First-principles data

Crystal	Symmetry	System	Method	Remark	Result
α-quartz-type GaAsO₄	-	O-site Cl, crystallographic site 6c, frac. coords. [0.1, 0.7, 0.79]	r2SCAN with HSE06 band edges	-	zero-phonon line for hole capture in charge state -1 3.91 eV; relaxation energy for hole capture in charge state -1 1.23 eV; average phonon energy for hole capture in charge state -1 53 meV; lower limit of the Huang-Rhys parameter for hole capture at q = -1 23.1; classical activation energy for non-radiative capture of a hole by the defect with charge -1 1.47 eV; luminescence band maximum for radiative capture of a hole by the defect with charge -1 2.68 eV
In15Bi4Sb	P4/mmm	-	r2SCAN+rVV10	-	formation enthalpy 0.0 eV/atom
Cr₅Ir	P4/mmm	-1.5% (001) biaxial strain	OFR2	doubtful	DOS near EF (about ±0.2 eV) 0.805 states/eV per atom; spin polarization P close to the Fermi level 17.67 %; largest atomic spin magnetic moment 1.214 Bohr magnetons
Mg₄MoRh₅	P4/mmm	-	r²SCAN	-	unscreened intraband plasma energy 5.34 eV; smallest eigenvalue of the unscreened plasma frequency tensor 3.87 eV; lowest plasmon energy 14.19 eV; plasmonic figure of merit −ε′/ε″ at 633 nm 0.29; solar absorptance αs (opaque) 35 %; visible light transmission (VLT) through a 10 nm film 25 %